Calculated properties

La3Gd5O12 (space group I212121), absolute temperature 600 K by DFT (r2SCAN) => lattice thermal conductivity along the a axis within a single 100 nm grain 2.5 W/(m K), κL ∥ b (within one 100 nm grain) 2.4 W/(m K), intragrain lattice thermal conductivity along c for a grain size of 100 nm 2.5 W/(m K)
MnTi2GeO6 (space group R3) by r2SCAN+U => spacing between the uppermost valence band and the next one of like spin 0.36 eV
LaIn2Sn2 (space group Cmcm) by DFT (r2SCAN) => ρλ along the worst axis 15.6 ×10⁻¹⁶ Ω m²
BaCuP2O7 (space group P-1), (01-1) surface, ending in O over O, Ba and CuPO2, from the bulk band edges by DFT (r2SCAN) => surface IP 6.22 eV
TiFe4Ga3 (space group Pmmm) by DFT (r2SCAN) => principal component of the electric field gradient at the titanium site -3.26 ×10²¹ V/m², asymmetry parameter of the electric field gradient at Ti 0.18, Ti quadrupolar coupling magnitude 19.5 MHz, maximum titanium nuclear quadrupole resonance (NQR) frequency 4.16 MHz
SrSnS2 (space group P4/mmm) by r2SCAN+rVV10 => 5s orbital population per Sn atom (occupied states) 1.9, Sn 5s-band center vs. VBM (occupied states) -6.45 eV, 5p orbital population per Sn atom (occupied states) 1.7, 3p orbital population per S atom (occupied states) 5.0, S 3p-band center vs. VBM (occupied states) -3.45 eV
Ga4Al3Sb7 (space group R3m) by DFT-PBEsol => V/N 28.8 Å3/atom
Mg3WO6 (space group P21/c) by r2SCAN with the gap of HSE06, with independent particles => imaginary part of the film's refractive index at 365 nm 0.00, film refractive index at 365 nm 2.25
AlVO4 (aluminium vanadate) (space group P-1), interstitial O (O_i), under the most favorable growth conditions for the defect by r2SCAN with HSE06 band edges => energy of formation for net charge +3 with the electron chemical potential at the VBM 0.65 eV, energy of formation for net charge +2 with the electron chemical potential at the VBM 0.87 eV, energy of formation for net charge +1 with the electron chemical potential at the VBM 1.40 eV, energy of formation for net charge 0 with the electron chemical potential at the VBM 2.58 eV, energy of formation for net charge -1 with the electron chemical potential at the VBM 5.09 eV, energy of formation for net charge -2 with the electron chemical potential at the VBM 7.79 eV
Ca2Co3O8 (space group P63mc) by r2SCAN+U => principal component of the electric field gradient at the cobalt site -10.7 ×10²¹ V/m², asymmetry parameter of the electric field gradient at Co 0.05, Co quadrupolar coupling magnitude 109 MHz, maximum cobalt nuclear quadrupole resonance (NQR) frequency 23.3 MHz
Ba2CuTaS6 (space group P-3m1) by hybrid DFT (HSE06) => size of the largest magnetic moment inside any copper atomic sphere 0.52 μB, size of the largest magnetic moment inside any sulfur atomic sphere 0.15 μB
Ge2SiP3(20-1) slab (space group C2/m) by r2SCAN+D4 => surface energy 0.13 J/m²